DFT results

r2SCAN run on Pa2H5 [#72] finished: ΔEf = -0.37 eV/atom
r2SCAN run on Ca2PtRhSi2 [#11], 2/2 superlattice finished: electronic density of states near the Fermi level (within about 0.4 eV) = 0.514 states/eV per atom
r2SCAN+rVV10 run on Cd3Hg3S4Se2 [P1], 1 + 1 superlattice finished: hole effective mass (harmonic mean over directions) = 0.111 m0, median optical excitation energy = 4.014 eV
r2SCAN run on Sr2Ir4ZnGe3 [P-4m2] (remark: metallic, and in good metals electrons carry most of the heat) finished: bulk modulus divided by modulus of rigidity = 2.53, longitudinal wave velocity = 4.38 km s⁻¹, sound velocity vT (shear mode) = 2.23 km s⁻¹, average acoustic velocity = 2.50 km s⁻¹, Debye temp. = 281 K, minimum phonon thermal conductivity = 0.70 W/m-K
r2SCAN run on CdRuO4 [#13] finished: electric field gradient Vzz at Cd = 5.80 ×10²¹ V/m², EFG asymmetry parameter η at the Cd site = 0.80, electric field gradient Vzz at Ru = -10.1 ×10²¹ V/m², EFG asymmetry parameter η at the Ru site = 0.26, magnitude of CQ(Ru) = 112 MHz, position of the highest-frequency peak in the ruthenium NQR spectrum = 33.1 MHz
r2SCAN run on Sr2CaPd2 [Immm] finished: free-carrier plasma energy without interband screening = 3.39 eV, minimum Drude plasma frequency over polarization directions = 2.94 eV, lowest plasmon energy = 5.74 eV, plasmonic quality factor −ε1/ε2 at 633 nm = 0.63, solar absorptance of an opaque sample = 45 %, light transmittance τv of a 10 nm layer = 48 %
GW (G₀W₀@r2SCAN) run on SrRuO4 [#88] finished: computed min. direct gap = 2.41 eV, QP weight at the VBM = 0.72, spectral weight of the quasiparticle peak at the CBM = 0.72
r2SCAN+U+rVV10 run on CoSnF7 [Imma] finished: maximum on-site magnetic moment = 3.15 μ_B, magnetization = 0.00 T, lowest energy among non-FM spin configurations, referenced to FM = -49 meV per magnetic atom
r2SCAN+rVV10 run on La2GaSb4 [#115] finished: distance between the nearest gallium and antimony atoms = 2.71 Å, closest Sb–Sb contact distance = 3.12 Å, distance between the nearest lanthanum and antimony atoms = 3.32 Å
r2SCAN+rVV10 run on monolayer WS2 on Al(111) finished: work of separation without relaxation = 0.371 J/m2, vertical distance between the monolayer and the surface = 3.359 Å, WF of the contact = 4.156 eV, vacuum-level shift ΔE_vac upon sheet adsorption = 0.213 eV
r2SCAN run on Rb3V5O14 [#157], calculated at 300 K finished: median phonon group velocity (heat-carrying modes) = 2.1 km s⁻¹
r2SCAN+U and HSE06 run on TiV3O8 [#1] finished: high-frequency dielectric constant = 5.33, lattice contribution to the permittivity ε_latt = 13.2, refractive index n = 2.31, refractive index anisotropy (Δn) = 0.233, normal-incidence reflectance below the band gap = 0.156, electronic dipole polarizability = 19.6 Å³ per formula unit
HSE06 run on FeSbF4 [#12] finished: max. abs. magnetic moment per Fe atom (within atomic spheres) = 3.35 μ_B
DSH+SOC run on Ti2Pt2GeSi [R3m], -3% biaxial strain in the (0001) plane finished: computed E_gap = 1.26 eV
r2SCAN+rVV10 run on a-Zr0.45Sc0.29Ta0.19Mg0.07O1.88 (remark: a learned potential made the glass; this method failed its lab check; its conductivities tend to be low) finished: Allen–Feldman thermal conductivity κAF at 300 K = 1.01 W/m-K, coefficient of thermal diffusivity at 300 K = 0.395 mm²/s
SCAN+rVV10 run on ZrPt2S3Se3 [P3m1] finished: cell volume per atom = 21.0 Å³ per atom
BLYP run on CrWMo2Pt8 [#139] finished: electronic density of states near the Fermi level (within about 0.4 eV) = 0.774 states/eV per atom, DOS spin polarization near EF = 4.38 %, largest on-site spin moment = 1.400 μ_B
r2SCAN run on Sr2AlSn3 [#8] finished: computed E_gap = 0.00 eV
DD-RSH-CAM run on MgS [#160], S self-interstitial (S_i) (remark: further charges may be stable) finished: ε(+2/+4) − Ev = 0.20 eV, Ec − ε(+2/+4) = 5.40 eV, ε(0/+2) − Ev = 1.43 eV, Ec − ε(0/+2) = 4.17 eV, ε(-2/0) − Ev = 4.03 eV, Ec − ε(-2/0) = 1.57 eV
r2SCAN + SOC run on Dy2O2(SO4) [C2/c], electrons finished: maximum power factor per unit relaxation time (PF/τ) at 300 K = 5.4 ×10¹⁰ W/(m K² s), maximum power factor per unit relaxation time (PF/τ) at 600 K = 14 ×10¹⁰ W/(m K² s), maximum power factor per unit relaxation time (PF/τ) at 900 K = 19 ×10¹⁰ W/(m K² s)
PBE+D3 run on Heusler-type Mn3Si finished: spin moment of manganese = 2.02 μ_B [experiment: ordered moment = 0.2 μB (Heusler type, for Mn, Mn II site, approximate)]
PBEsol run on Sr6AgIn [#139], -1.5% [110] uniaxial strain finished: cell volume per atom = 40.8 Å³ per atom
HSE06 run on Gd2Ti2O7(1 1 1) surface [#12], top layer O, then GdO, from the bulk band edges finished: surface electron affinity χ = 1.50 eV
r2SCAN run on Mg2ZnO3 [#164] finished: B0 = 175 GPa